DFT results

DFT-PBEsol run on ordered W1.5Mo0.5Ru (Cmmm) finished: average DOS within approximately ±0.2 eV of the Fermi level = 0.785 states/eV per atom, polarization-averaged intraband plasma energy = 4.650 eV, ρ0λ averaged over transport directions = 9.657 10⁻¹⁶ Ω m²
r²SCAN+rVV10 run on SnSbAs (Imm2), 119Sn Mössbauer spectrum finished: Sn isomer shift relative to CaSnO3 or SnO2 = 2.47 mm/s, nuclear quadrupole splitting of Sn = 0.23 mm/s, principal EFG component Vzz at the Sn site = -2.77 ×10²¹ V/m², Sn-site field-gradient asymmetry parameter = 0.30
r²SCAN+rVV10 with HSE06 band edges run on In2Se3 (Cc), interstitial H (remark: further charges may be stable) finished: (1+/1-) thermodynamic transition level above the valence band edge = 1.46 eV, (1+/1-) thermodynamic transition level below the conduction band edge = 0.02 eV
DFT-PBEsol run on UMoC2 (Pnma), (212) surface finished: surface energy = 2.98 J/m2
r²SCAN+rVV10 shifted to the HSE06 gap run on C11H11ClFeSi (Cc) finished: principal refractive index at 589 nm (30° from a) = 1.75, index of refraction along b at a wavelength of 589 nm = 1.78, refractive index at 35° from [001] at a wavelength of 589 nm = 1.82
r²SCAN with spin–orbit coupling run on Ag2Bi2O2SeS (P4mm), holes (remark: The undoped crystal's own electrons and holes change the coefficient by 10 μV/K or more up to 10¹⁸ per cm³ at 600 K and up to 10¹⁹ at 900 K, and the second set's often at heavier doping and lower temperature too. Those values, of which some even have their sign reversed, hang on the gap, and on giving electrons and holes the same relaxation time. r2SCAN usually makes a gap too narrow. HSE06 gives these bands a gap of 0.92 eV) finished: maximum PF/τ at 300 K = 19 ×10¹⁰ W/(m K² s), maximum PF/τ at 600 K = 45 ×10¹⁰ W/(m K² s), maximum PF/τ at 900 K = 60 ×10¹⁰ W/(m K² s)
DFT (r2SCAN) run on MgZn3Se3Te (P3m1) finished: orientationally averaged effective hole mass (harmonic average) = 0.329 m0
BEEF-vdW run on MgTi5Ni6 (C2/m) finished: average DOS within approximately ±0.4 eV of the Fermi level = 1.088 states/eV per atom
DFT (r2SCAN) run on AgSn4 (P4/nbm) finished: optical dielectric constant (real part, 633 nm) = -25, imaginary part of the dielectric function at 633 nm = 24
DFT (r2SCAN) run on Nb12IrAu3 (Pmmm) finished: lightness (L*) = 85, a* value = 0.00, CIE b* = 0.00, chroma (C*ab) = 1
r²SCAN with HSE06 band edges run on Sr4AlNbO8 (P2_1/c), Al-site vacancy, at the allowed chemical potentials that minimize its formation energy (remark: further charges may be stable) finished: formation energy with the Fermi level at midgap = 1.98 eV
r²SCAN with spin–orbit coupling run on BaAgSF (P4/nmm), mobile electrons finished: Seebeck coefficient (1e+18 cm⁻³ doping, 300 K) = -383 μV K⁻¹, Seebeck coefficient (1e+19 cm⁻³ doping, 300 K) = -195 μV K⁻¹, Seebeck coefficient (1e+20 cm⁻³ doping, 300 K) = -61 μV K⁻¹
r²SCAN+rVV10 run on Rb5HCl4 (Immm) finished: principal EFG component Vzz at the H site = -0.026 ×10²¹ V/m², H-site field-gradient asymmetry parameter = 0.78, H quadrupolar coupling magnitude = 0.0018 MHz, highest pure quadrupole resonance frequency of hydrogen = 0.0017 MHz
r²SCAN+rVV10 run on AlInAs2(100) [P-4m2] [zincblende (110)] covered by TaSb2(001) [C2/m] finished: d_min (film–substrate) = 2.49 Å, interfacial dipole shift = -0.93 eV
HSE06 with spin–orbit coupling run on YNbPd2Sn2 (Pmn2_1), mobile electrons finished: Seebeck coefficient (1e+18 cm⁻³ doping, 600 K) = -460 μV K⁻¹, Seebeck coefficient (1e+19 cm⁻³ doping, 600 K) = -419 μV K⁻¹, Seebeck coefficient (1e+20 cm⁻³ doping, 600 K) = -232 μV K⁻¹, Seebeck coefficient (1e+21 cm⁻³ doping, 600 K) = -83 μV K⁻¹
DFT (r2SCAN) run on ordered Ta5Mo0.5W0.5 (P-1) finished: average DOS within approximately ±0.4 eV of the Fermi level = 1.075 states/eV per atom, highest Γ-point phonon frequency of the simulation cell = 211.5 cm-1, Ta5Mo–Ta5W mixing energy (C2/m endmembers as reference) = 0.205 meV atom⁻¹
DFT (r2SCAN) run on Mg3(BO3)F3 (P6_3/m), for T = 300 K finished: lattice thermal conductivity κL = 13 W/(m·K), isotope-pure lattice thermal conductivity (LTC) = 13 W/(m·K), phonon thermal conductivity for a grain size of 100 nm = 9.5 W/(m·K), lattice component of thermal diffusivity = 4.7 mm²/s, isochoric volumetric heat capacity = 2.80 MJ/(m³ K), heat-capacity-weighted anharmonic phonon linewidth as a percentage of frequency = 0.97
DFT (r2SCAN) run on Pd3Pt3Sn2 (Pmmm) (remark: metallic, and in good metals electrons carry most of the heat) finished: B/G = 2.82, vl = 4.40 km s⁻¹, transverse sound velocity = 2.16 km s⁻¹, average sound velocity = 2.42 km s⁻¹, Debye temperature θD = 286 K, minimum lattice thermal conductivity = 0.76 W/(m·K)
DFT (r2SCAN) run on Pb4Bi2Te (R-3m) (remark: only rough, in a semimetal) finished: middle principal plasma frequency normalised by the highest = 1
DFT (r2SCAN) run on CePuAl4 (F-43m) finished: density of states at the Fermi energy including spin-orbit interaction = 0.91 per eV per atom
r²SCAN shifted to the HSE06 gap run on Ba3YPtRuO9 (C2/m) finished: calculated optical absorption onset relative to Eg = 0.12 eV, energy at which direct absorption first reaches 10 per micrometre = 2.10 eV, maximum theoretical PV efficiency for a 0.5-micrometer-thick absorber (direct absorption only) = 25.6 %
r²SCAN+rVV10 with HSE06 band edges run on YGaS3 (Ama2), S-on-Ga antisite defect, at the allowed chemical potentials that minimize its formation energy (remark: further charges may be stable) finished: formation energy (charge -3, Fermi level at VBM) = 7.93 eV
r²SCAN with spin–orbit coupling run on Lu2Ta2O7 (Fd-3m), free holes (remark: The undoped crystal's own electrons and holes change the coefficient by 10 μV/K or more up to 10²⁰ per cm³ at 300 K, up to 10²¹ at 600 K and up to 10²¹ at 900 K, and the second set's often at heavier doping and lower temperature too. Those values hang on the overlap, and on giving electrons and holes the same relaxation time. r2SCAN can close a real gap. HSE06 gives these bands no gap) finished: maximum PF/τ at 300 K = 1.1 ×10¹⁰ W/(m K² s), maximum PF/τ at 600 K = 3.0 ×10¹⁰ W/(m K² s), maximum PF/τ at 900 K = 4.3 ×10¹⁰ W/(m K² s)
r²SCAN+rVV10 run on AlGeTe3 (P-31m) finished: exfoliation energy per unit area = 15.9 meV/Å², per-atom exfoliation energy = 66 meV atom⁻¹, E_exf (lower-energy stacking) = 17.0 meV/Å²
r²SCAN+rVV10 run on Fr3LaBi2O6 (P-3m1) finished: Bi–O nearest-neighbor distance = 2.05 Å, La–O nearest-neighbor distance = 2.42 Å, Fr–O nearest-neighbor distance = 3.23 Å
DFT (r2SCAN) run on Sr2RhHfO6 (C2/m) finished: bare plasma frequency ωpl = 1.85 eV, √⟨v_F²⟩ = 2.12 ×10⁵ m/s, figure of merit ρ0λ = 32.0 ×10⁻¹⁶ Ω m², min. plasma freq. = 1.81 eV, maximum Drude plasma frequency = 1.89 eV, resistivity–mean free path product along the best axis = 31.2 ×10⁻¹⁶ Ω m²
HISS run on Zr2Nb2Ge3 (C2/m) finished: average DOS within approximately ±0.2 eV of the Fermi level = 0.322 states/eV per atom
r²SCAN with HSE06 band edges run on Ca5Si2N6 (C2/m), interstitial N (remark: further charges may be stable) finished: unpaired electron count at charge +3 = 0.00, unpaired electron count at charge +1 = 2, unpaired electron count at charge 0 = 1, unpaired electron count at charge -1 = 0.00, unpaired electron count at charge -3 = 0.00
hybrid DFT (HSE06) run on Hf0.762Pt0.238Se2 (P-3m1), randomly substituted solid solution finished: calculated band-gap energy = 1.14 eV
DFT (r2SCAN) run on Ba2Sn3O8 (C2/m), at 600 K finished: third-order anharmonic force in classically sampled thermal configurations as a percent of the harmonic force = 22, percent 4-phonon contribution to τ⁻¹ of heat-carrying phonons = 7, coherence contribution to lattice thermal conductivity in percent = 11
DFT (r2SCAN) run on SrIrGa4 (Pmma) finished: Im ε_inter at ħω = 3 eV = 14, Im ε_inter at ħω = 5 eV = 8.0
DFT (r2SCAN) run on YNi3Sn2 (P-62m), 119Sn Mössbauer spectrum finished: average Mössbauer isomer shift (IS) referenced to CaSnO3 or SnO2 = 1.55 mm/s